{"formula": "Si7C4Ge3", "sg": "Imm2", "xc": "MACE-MPA-0 (machine-learned potential)", "unit cell volume [Å³]": 395.1, "number of formula units Z": 2, "volume per atom [Å³]": 14.11}
{"formula": "AuP3O8", "sg": "C2/m, monoclinic", "xc": "AM05", "unit cell volume [Å³]": 325.1, "number of atoms in the cell": 24}
{"formula": "TiTa3S2", "sg": "P4/nmm", "xc": "vdW-DF3-opt2", "volume of the conventional unit cell (Z = 2) [Å³]": 200.0}
{"formula": "BaNbS3", "sg": "Pm-3m", "xc": "AM05", "conventional cell volume [Å³]": 113.6, "number of atoms in the cell": 5}
{"formula": "AlNaSbH", "sg": "R3m, rhombohedral", "xc": "PET-MAD-S 1.6 (machine-learned potential)", "cell volume (hexagonal axes) [Å³]": 281.5, "number of atoms in the cell": 12}
{"formula": "AlCl2Br", "sg": "C2/m, monoclinic", "xc": "r²SCAN+D3(BJ)", "cell volume (16 atoms) [Å³]": 477.0}
{"formula": "InZrSc2", "sg": "Pmm2, orthorhombic", "xc": "LDA", "volume of the unit cell [Å³]": 85.89, "number of atoms in the cell": 4, "volume per atom [Å³]": 21.47}
{"formula": "LaSeBr", "sg": "P4/nmm, tetragonal", "xc": "rVV10", "unit cell volume (Z = 2) [Å³]": 169.6}